DFT results

intermetallic SrAl₂ (Imma, No. 74) by r²SCAN -> phonon cutoff energy 38 meV
intermetallic Ti₅Ni₃Pd₃Al (Imm2, No. 44) by PBEsol -> average DOS within approximately ±0.4 eV of the Fermi level 1.091 states/eV per atom
marcasite-type ruthenium diantimonide by r²SCAN -> κ_ph,a (300 K, r2SCAN BTE) 23.88 W/m·K, lattice thermal cond. κ_latt ∥ b (T = 300 K, r2SCAN, Boltzmann eq.) 24.55 W/m·K, lattice contribution to the c-axis thermal conductivity at 300 K from Boltzmann transport theory at the r2SCAN level 23.23 W/m·K, phonon mean free path at which the normalized cumulative κ_L reaches 0.5 (BTE with r2SCAN, T = 300 K) 56.9 nm, isotopically pure average lattice thermal conductivity at 300 K (r2SCAN, BTE) 25.10 W/m·K, four-phonon contribution to the total scattering rate of heat-carrying phonons at 300 K (BTE, r2SCAN) 5.2 %
Ta6Rh5Pt (Immm) by r²SCAN (remark: metallic, and in good metals electrons carry most of the heat) -> ratio of bulk to shear moduli (K/G) 2.75, speed of longitudinal sound waves 4.92 km s⁻¹, shear sound velocity 2.44 km s⁻¹, v_m 2.73 km s⁻¹, T_Debye 325 K, minimum lattice contribution to the thermal conductivity 0.87 W/m·K
strontium bismuth oxide Sr₄Bi₂O (I4mm, No. 107) by r2SCAN shifted to the HSE06 gap with spin–orbit coupling -> calculated energy difference ΔE (absorption onset minus band gap) 0.21 eV, absorption threshold for vertical transitions at α = 10 μm⁻¹ 1.83 eV, coefficient of direct absorption for 589 nm light 15 per μm, limiting efficiency of a 0.5-micrometre-thick solar cell based on the direct absorption spectrum 24.5 %
Ca₂H₂O₂ClBr (P3m1, No. 156) by r²SCAN -> static relative permittivity 7
intermetallic LiZrPdIn (F-43m, No. 216), temperature: 300 by r²SCAN -> LTC in the direction of easiest heat flow at 300 K from the phonon Boltzmann equation at the r2SCAN level 9.94 W/m·K, isotopically pure average lattice thermal conductivity at 300 K (r2SCAN, BTE) 10.51 W/m·K, four-phonon contribution to the total scattering rate of heat-carrying phonons at 300 K (BTE, r2SCAN) 12.7 %, phonon mean free path at which the normalized cumulative κ_L reaches 0.5 (BTE with r2SCAN, T = 300 K) 41.1 nm, κ_ph,a (300 K, r2SCAN BTE) 9.94 W/m·K, lattice thermal cond. κ_latt ∥ b (T = 300 K, r2SCAN, Boltzmann eq.) 9.94 W/m·K
intermetallic V₄Rh(001) slab (C2/m, No. 12), thickness t = 15.7 Å by PET-MAD-S 1.6 (machine-learned potential) -> surface energy σ 2.8 J m-2